DFT results

Within MACE-MPA-0 (machine-learned potential), BaSrTi2O6 [I4mm] is found to have a conventional cell volume (20 atoms) of 257.5 Å³.